C_{O} in non-crystalline Ta₀.₂₈₅₇O₀.₇₁₄₃ was studied in HSE06 (remark: this method failed its lab check; a learned potential made the glass), where its std. dev. of the +2/+1 charge transition level (above VBM, over sites) equals 0.24 eV, its std. dev. of the -1/-2 charge transition level (above VBM, over sites) equals 0.34 eV, its std. dev. of the +2/0 charge transition level (above VBM, over sites) equals 0.39 eV, its std. dev. of the 0/-2 charge transition level (above VBM, over sites) equals 0.23 eV and its std. dev. of the +2/-2 charge transition level (above VBM, over sites) equals 0.25 eV.

Os_{Hf} in non-crystalline Hf₀.₃₃₃₃O₀.₆₆₆₇ was studied in HSE06 (remark: this method failed its lab check; a learned potential made the glass), where its std. dev. of the +2/+1 charge transition level (above VBM, over sites) equals 0.15 eV, its std. dev. of the +1/0 charge transition level (above VBM, over sites) equals 0.13 eV, its std. dev. of the 0/-1 charge transition level (above VBM, over sites) equals 0.22 eV and its std. dev. of the -1/-2 charge transition level (above VBM, over sites) equals 0.16 eV.